DFT results

TiVRu4Ge2 in R-3m | r²SCAN | largest atomic magnetic moment: 1.00 μB | spontaneous magnetization: 0.00 T | Fermi-level spin polarization magnitude: 0.00 % | ferromagnetic stabilization energy relative to the lowest competing magnetic order: -7 meV per magnetic atom
MnTaMoO6 in P42nm | r²SCAN | antiferromagnetic ordering temperature: 208 K | MFA critical temperature T_c: 314 K | magnon bandwidth: 182 meV | fastest spin-wave speed: 11 km s⁻¹ | slowest spin-wave velocity v_sw: 9.0 km s⁻¹
Ti3IrC in Imma | r²SCAN | interband part of Im ε(ω) at a photon energy of 3 eV: 18 | interband part of Im ε(ω) at a photon energy of 5 eV: 11
BaZrSe2S in P4/mmm | r2SCAN+rVV10 | V_zz at the Ba nucleus: -0.48 ×10²¹ V/m² | η_Q(Ba): 0.00 | Ba NQCC (absolute value): 2.72 MHz | highest zero-field quadrupole resonance frequency of the Ba nuclei: 1.36 MHz | V_zz at the Zr nucleus: -5.92 ×10²¹ V/m² | η_Q(Zr): 0.00
YCu6Ga4 in P-6m2 | r²SCAN | ε_1 at 633 nm: -9.9 | imaginary relative permittivity (2nk) at 633 nm: 18
CrNbSe4S in P21/m, at 600 K | r2SCAN+rVV10 | force from third-order IFCs as % of that from second-order IFCs at classical thermal displacements: 24 | % of heat-carrying phonon scattering from 4ph processes: 8 | wave-like tunneling share of κ_L in percent: 5
Hf2V4Ge3C3 in C2/c | r²SCAN | V_zz at the Hf nucleus: -6.59 ×10²¹ V/m² | η_Q(Hf): 0.43 | Hf NQCC (absolute value): 537 MHz | highest zero-field quadrupole resonance frequency of the Hf nuclei: 113 MHz
CaAgSb in P63/mmc | r2SCAN+rVV10 | DOS at E_F: 0.021 per eV per atom
Mg8Rh2Pt in C2/m | r²SCAN | partial DOS of Rh 4d states at E_F per eV and Rh atom: 0.35 | partial DOS of Pt 5d states at E_F per eV and Pt atom: 0.16
RbYSe2 in R-3m | HSE06 | calculated lowest direct bandgap: 3.62 eV | calculated band-gap energy (incl. SOC): 2.62 eV | calculated min. direct gap (incl. SOC): 3.51 eV
Ti8VBi2 in C2/m | r²SCAN | DOS at E_F: 0.62 per eV per atom
beta-indium monoselenide in P63/mmc | HSE06 | m*_DOS,h (HSE06): 0.62 mₑ | N_v*K* for holes (HSE06): 2.7 | smallest principal hole effective mass (HSE06): 0.12 mₑ | m_h* in the heaviest direction (HSE06): 1.51 mₑ | HSE06 minimum direct VB1–VB2 splitting near the VBM: 1.00 eV | assured valence-band Fermi surface complexity factor N_v*K* from HSE06: 2.7
AgGaSnTe4 in I-4 | r2SCAN+rVV10 | CBM effective mass: 0.42 mₑ
Ba2SrTe3 in Immm | r2SCAN+rVV10 | n-type DOS effective mass: 0.89 mₑ | N_C (300 K): 2.1e+19 cm^-3 | spacing of the two lowest CBs: 0.43 eV | effective mass of holes: 0.67 mₑ | m*_DOS,h: 1.4 mₑ | effective density of states in the valence band at 300 K: 4e+19 cm^-3
Sr2ZnGa3Al4 in P-4m2 | PBEsol | lowest q = 0 optical phonon frequency ν_opt (minus sign if imaginary): 46.84 1/cm | basal-plane resistivity due to electron-phonon scattering at 300 K: 16.26 μΩ-cm | phonon contribution to the c-axis resistivity at 300 K: 112.9 μΩ-cm | dimensionless electron–phonon coupling λ_el-ph: 0.330 | mean free path of electrons at 300 K: 10.58 nm
RbBeScO3 in P21/m | r²SCAN | hull distance: 31 meV/atom | cohesive energy: 5.77 eV/atom | mass density: 3.70 g/cm3
Mg2CrO4 in C2/c | r2SCAN+U | hull distance: 55 meV/atom | mass density: 3.77 g/cm3
PtSiSb in Pbca | HSE06 with spin-orbit coupling where it matters, averaged at 300 K, over all directions | average hole effective mass (HSE06): 0.26 mₑ
Cs2KAg3As2 in R-3m | r2SCAN+rVV10 | K NQCC (absolute value): 1.36 MHz | highest zero-field quadrupole resonance frequency of the K nuclei: 0.680 MHz | V_zz at the Ag nucleus: -20.4 ×10²¹ V/m² | η_Q(Ag): 0.22 | V_zz at the As nucleus: 2.95 ×10²¹ V/m² | η_Q(As): 0.00
MnP4O11 in P21/c | r2SCAN+U | n-type DOS effective mass: 0.55 mₑ | N_C (300 K): 1e+19 cm^-3 | splitting between the lowest CB and the next like-spin CB: 0.89 eV | m*_DOS,h: 23 mₑ | effective density of states in the valence band at 300 K: 2.7e+21 cm^-3 | spacing between the uppermost valence band and the next one of like spin: 0.00 eV
Te-Ge-As glass (32 at.% Ge and 24 at.% As, balance Te) | r2SCAN+rVV10 (remark: a learned potential made the glass) | ρ: 5.319 g/cm3 | E: 27.069 GPa | mean coordination number: 2.900 | average nearest-neighbor bond length: 2.607 angstrom | formation energy E_f: 0.072 eV/atom
BiSc(BO3)2 in R-3, temperature: 300 K | r²SCAN | force from third-order IFCs as % of that from second-order IFCs at classical thermal displacements: 14 | % of heat-carrying phonon scattering from 4ph processes: 8 | wave-like tunneling share of κ_L in percent: 10
KNa2AsBr6 in R3 | r2SCAN+rVV10 | closest As–Br contact distance: 2.63 angstrom | closest Na–Br contact distance: 2.89 angstrom | closest K–Br contact distance: 3.15 angstrom
Sc4Ni5Zn in P4/mmm, neutral carbon interstitial (C_i), 40-site supercell | r2SCAN+rVV10 (remark: doubtful: the cells may differ in a second way, such as a distortion that only some of them made, so their differences needn't come from the stated change) | N(E) within ~0.4 eV of E_F: 0.559 states/eV per atom
AgCd2InS4(001) in Cm, outermost layer Ag, subsurface S, from the bulk band edges | r2SCAN+rVV10 | conduction band minimum below the vacuum level: 3.8 eV
TiNbWRu in Pmmm | r²SCAN | unit cell dimension a: 3.148 angstrom | b-axis length: 4.432 angstrom | c lattice constant: 4.506 angstrom
Zr5O2N in C2/c | r²SCAN | enthalpy of formation: -1.9 eV/atom
NaLiTa2S4(11-20) in P-3m1, 8.3 Å thick film | PBEsol | conduction band minimum below the vacuum level: 3.6 eV
B1 thallium chloride | r2SCAN+rVV10 and r2SCAN | Fröhlich coupling constant α for electrons: 2.63 | conduction-band polaron binding energy: 57 meV | electron-polaron mass m_pol: 0.58 mₑ | valence-band Fröhlich constant: 2.99 | polaron binding energy for holes: 65 meV | polaron effective mass m_p* (holes): 0.82 mₑ
GaN with an a-Sm0.9Ga0.1O1.5 overlayer | r2SCAN with hybrid band edges (remark: a learned potential made the glass; this method failed a lab check: barrier for electrons; 4f levels left out) | conduction band offset (CBO, Sm0.9Ga0.1O1.5 relative to GaN): 1.278 eV
body-centered cubic Li(100) grown on tetragonal Hf3Ge(100), lattice match 2 | r2SCAN+rVV10 | interfacial work of separation: 1.91 J/m^2 | minimum interfacial distance: 2.54 angstrom | contact potential difference Φ(Li) − Φ(Hf3Ge): -1.15 eV
AgCd2AlTe4 in I-42m, Ag vacancy | HSE06 | (0/−1) CTL above the VBM: 0.06 eV | (0/−1) CTL below the CBM: 1.77 eV